First-principles data

r2SCAN with HSE06 band edges run on In3GaN4 in Cm, monoclinic, N_Ga defect, host decomposition products as atomic reservoirs finished: defect formation energy ΔH_D,q (q = +2, E_F = E_V) = 4.18 eV, defect formation energy ΔH_D,q (q = +1, E_F = E_V) = 5.16 eV, defect formation energy ΔH_D,q (q = 0, E_F = E_V) = 6.16 eV
HSE12s run on Ta13Mo3 in Amm2, orthorhombic, V_Ta^{0} defect (site 5 of 7), 32 atoms/cell finished: electronic density of states near the Fermi level (within about 0.4 eV) = 0.927 states/eV per atom
TM run on Na2AlGaSe4 in I-42m (remark: doubtful) finished: average electron effective mass = 0.42 m₀
r2SCAN meta-GGA run on W3MoO12 in Pmm2, orthorhombic, under 12 GPa pressure finished: distance from tungsten to the furthest atom in its first coordination sphere = 1.874 Å, relative volume variation = -5.968 %
r2SCAN+rVV10 run on AsTeS3 in P2_1/c, monoclinic finished: elastic modulus c11 = 79.4 GPa, elastic modulus c12 = 12.0 GPa, elastic modulus c13 = 8.2 GPa, elastic modulus c22 = 24.8 GPa, elastic modulus c23 = 4.1 GPa, elastic modulus c33 = 34.3 GPa
r2SCAN meta-GGA run on SrCoRhSi2 in I-4m2 (remark: metallic, and in good metals electrons carry most of the heat) finished: B/G = 1.25, longitudinal wave velocity = 5.45 km s⁻¹, v_t = 3.39 km s⁻¹, mean sound velocity v_m = 3.74 km s⁻¹, Debye temperature T_D = 431 K, κ_ph,min = 1.0 W m-1 K-1
PBEsol+D3(BJ) run on AgInTeS in I2_12_12_1, orthorhombic, [100] axis strained uniaxially by +2% finished: theoretical lowest direct bandgap = 0.219 eV
r2SCAN meta-GGA run on Hf4GaAlC2 in P-6m2, hexagonal finished: average interband dielectric loss factor ε″ over the 800–2500 nm band = 18
r2SCAN meta-GGA run on Ti2N2S in P6_3/mmc, hexagonal, (10-10) face, terminated by a half-occupied layer of S over TiN finished: displacement of surface sulfur atoms away from the middle of the slab = 0.10 Å
r2SCAN with HSE06 band edges run on WGe2/Si (001) interface finished: electron Schottky barrier = 0.53 eV, hole Schottky barrier = 0.59 eV
r2SCAN meta-GGA run on Na5MoO4N in Cmcm, orthorhombic finished: average Bader charge of Na = 0.86 e, average Bader charge of Mo = 2.50 e, average Bader charge of O = -1.36 e, average Bader charge of N = -1.37 e
r2SCAN+rVV10 run on CdBe4Te5 in I-4m2 finished: closest Be–Te contact distance = 2.45 Å, closest Cd–Te contact distance = 2.78 Å
r2SCAN meta-GGA run on MgSbF6 in R-3, rhombohedral (remark: without LO-TO splitting) finished: top zone-centre optical mode = 562 cm^-1
r2SCAN+rVV10 run on Nb-Ti-O glass (cation ratio Nb:Ti = 68:32) (remark: a learned potential made the glass) finished: dens. = 4.18 g cm⁻³
r2SCAN meta-GGA run on TiV2B2 in P4/mbm, tetragonal finished: R at λ = 450 nm = 49 %, R at λ = 550 nm = 53 %, R at λ = 633 nm = 55 %, R at λ = 650 nm = 54 %
r2SCAN+rVV10 run on Fm-3m NbN(100) on C2/m Lu2Si2O7(110) finished: shortest interfacial contact distance = 2.15 Å, interfacial dipole = -0.37 eV